[HSE] barium magnesium fluoride BaMg2F6 (Fm-3m): magnetic moment = 0.00 μB per formula unit
[r²SCAN] Sc7HfB16 (P6/mmm): magnetic moment = 0.00 μB/formula unit
[r²SCAN] NaLi6CaCo10Al12 (P4mm): net magnetic moment = 0.00 μB per formula unit
[r2SCAN+U] MnV2O6 (C2/m): total magnetic moment = 0.00 μB/formula unit
[HSE] FeTeO3F (P2_1/c) (remark: not the ground state): magnetic moment = 5.00 μB per formula unit
[r²SCAN] WCo3PtNi3 intermetallic (P-4m2) (remark: another spin order may be lower): total magnetic moment per formula unit = 4.69 μB
[GGA-PBEsol] sodium chromium molybdenum oxide Na3CrMo2O6 (C2/m) (remark: not the ground state): total magnetic moment = 3.00 μB per formula unit
[r2SCAN+U] Sr3VO5 (P1): net moment = 0.00 μB/formula unit
[r²SCAN] MnPd2Ni6 intermetallic (C2/m) (remark: another spin order may be lower): net magnetic moment = 8.61 μB per formula unit
[r²SCAN] TiGeO4 (I4_1md): total magnetic moment per formula unit = 0.00 μB
[PBEsol+SOC] Fe2PtAu (P4/mmm): net magnetic moment = 6.11 μB/formula unit
[r²SCAN] HoThSbO2 (P4/nmm) (remark: 4f moments left out): magnetic moment = 0.00 μB/formula unit
[r²SCAN] Tb3MgRu2 (P4/mmm) (remark: 4f moments left out): total spin moment = 0.00 μB/formula unit
[r2SCAN+rVV10] Li3NH(NH2) (Pm): net magnetic moment = 0.00 μB per formula unit
[r2SCAN+rVV10] lanthanum yttrium oxide La2Y2O (P4/mmm): total spin moment = 0.00 μB per formula unit
[r2SCAN+rVV10] ε-MoO3: magnetic moment per formula unit = 0.00 μB